Computed values

Task: estimate the r²SCAN+rVV10 and r²SCAN result for AgYBaTe2Se (space group Cmcm).
Answer: electron Frohlich coupling 1.27, electron polaron binding 26 meV, electron polaron mass 0.65 m_e, hole Frohlich coupling 1.14, hole polaron binding 24 meV and hole polaron mass 0.47 m_e